First-principles data

crystal  symmetry  functional  result
ZnPtO3  #65  PBEsol  unit cell volume 221.0 Å³; number of atoms in the cell 20; volume per atom 11.05 Å³
CaZn2TiTaN5  #9  HSE06  unit cell volume 538.4 Å³; number of formula units Z 4
BaCaAg4Ge2S8  P222  r2SCAN  unit cell volume (16 atoms) 362.7 Å³
SiGe5P8  #6  r2SCAN  unit cell volume 318.6 Å³; number of atoms in the cell 14
Y2Hf2N3  #166  r2SCAN  unit cell volume (hexagonal axes, Z = 3) 314.4 Å³
Re6InGeC2  #123  PBE  unit cell volume (10 atoms) 138.9 Å³
NdCuO2  R-3m  MACE-MPA-0 (machine-learned potential)  unit cell volume (hexagonal axes) 210.6 Å³; number of atoms in the cell 12
Cu2TiO3  #8  r2SCAN  unit cell volume (Z = 4) 278.4 Å³
HgGaAlSe4  #82  r²SCAN+rVV10  unit cell volume (Z = 2) 357.7 Å³
Al3VO7  #160  r2SCAN  unit cell volume (hexagonal axes, Z = 3) 360.7 Å³
MgZnS2  #8  MACE-MPA-0 (machine-learned potential)  unit cell volume 520.1 Å³; number of formula units Z 6
Ga4AlP5  #160  r2SCAN  unit cell volume (hexagonal axes) 608.2 Å³; number of atoms in the cell 30
In4GaP4Sb  R3m  GFN1-xTB (tight binding)  unit cell volume (hexagonal axes) 805.2 Å³; number of atoms in the cell 30
Y3Ga8  #71  r2SCAN  unit cell volume (22 atoms) 437.6 Å³
Cu2HgGeS4  #42  PBEsol  unit cell volume (Z = 4) 624.1 Å³
Cs2TlIrCl6  Fm-3m  HSE06  unit cell volume (40 atoms) 1263 Å³
C15 TaV2  Fd-3m  RPBE  unit cell volume (24 atoms) 370.1 Å³
Fe4Ni15Sn  #83  r2SCAN  unit cell volume (Z = 1) 224.4 Å³
Sc2TeSe  #166  PBEsol  unit cell volume (hexagonal axes) 263.6 Å³; number of atoms in the cell 12
ilmenite LiNbO3  -  SevenNet-0 (machine-learned potential)  unit cell volume (hexagonal axes, 30 atoms) 350.7 Å³
SrY2Al2Ge2Te3  #8  r²SCAN+rVV10  unit cell volume 1714 Å³; number of atoms in the cell 60; volume per atom 28.57 Å³
Ga3P2As  #9  PBEsol  unit cell volume 501.3 Å³; number of atoms in the cell 24
SrCoPO2  #123  PET-OMat-S (machine-learned potential)  unit cell volume 74.10 Å³; number of atoms in the cell 5
Y2GaAlAs4  #8  PBEsol  unit cell volume 445.4 Å³; number of atoms in the cell 16